DFT results

LDA predicts that Al3Co4Cr (space group P4/mmm) has a unit cell volume (Z = 1) of 87.20 Å³.
rev-vdW-DF2 gives AlAuLa (space group P-6m2) a unit cell volume (3 atoms) of 71.59 Å³ and a volume per atom of 23.86 Å³.
r2SCAN predicts that H4N7ORe3W (space group Pm) has a unit cell volume (16 atoms) of 146.2 Å³.
PET-OMat-S (machine-learned potential) predicts that Cl5Li2Na3 (space group C2/m) has a unit cell volume of 414.1 Å³ and a number of formula units Z of 2.